DFT results

AMSET without the carriers' screening of phonons (r2SCAN's bands fitted to HSE06's, with spin-orbit coupling) predicts that Ag<sub>2</sub>BeSiTe<sub>4</sub> [I-4] has a mobility of holes at 300 K by AMSET of 226 cm²/(V s), a peak power factor with holes at 300 K by AMSET of 7.6 μW/(cm K²), a Seebeck coefficient with 10¹⁹ holes per cm³ at 300 K by AMSET of 199 μV/K, a peak figure of merit with holes at 300 K for an assumed lattice of 0.17, a mobility of holes at 300 K by AMSET along the second-best axis of 180 cm²/(V s) and a rate at which polar phonons scatter holes in the pure crystal at 300 K of 18.9 per ps. AMSET without the carriers' screening of phonons (r2SCAN's bands fitted to HSE06's, with spin-orbit coupling) gives bismuth copper oxyselenide (BiCuOSe) [P4/nmm] a mobility of holes at 300 K by AMSET of 19 cm²/(V s), a peak power factor with holes at 300 K by AMSET of 13.8 μW/(cm K²), a Seebeck coefficient with 10¹⁹ holes per cm³ at 300 K by AMSET of 403 μV/K, a peak figure of merit with holes at 300 K for an assumed lattice of 0.34, a mobility of holes at 300 K by AMSET along the second-best axis of 24 cm²/(V s) and a rate at which polar phonons scatter holes in the pure crystal at 300 K of 120.4 per ps. In experiments on it, the hole mobility is 22 cm²/(V s) (polycrystal, 1e+18 carriers per cm³, 298 K, undoped, p-type).